Calculated properties

## GeHO5P (Cc, no. 9)
r²SCAN+D4 results
total spin moment: 0.00 μB/formula unit

## ZrCoRhSi2 (I-4m2)
DFT (r2SCAN) results
magnetic moment: 0.00 μB per formula unit

## Li10Au3Zn4GaAl2As10 (C222)
hybrid DFT (HSE06) results
total magnetic moment per formula unit: 0.00 Bohr magnetons

## Li2O4Zn3 (I-43m, no. 217)
DFT (r2SCAN) results
total spin moment per formula unit: 0.00 μB

## RuRh2Si4 (I4122)
DFT (r2SCAN) results
magnetic moment: 0.00 μB per formula unit

## K2P2Pd (Cmcm, no. 63)
r²SCAN+rVV10 results
net moment per formula unit: 0.00 μB

## Ti8Si (R32)
DFT (r2SCAN) results
total spin moment: 1.30 μB/formula unit

## MgS8Sn4 (F-43m, no. 216)
DFT (r2SCAN) results
total spin moment: 0.00 μB/formula unit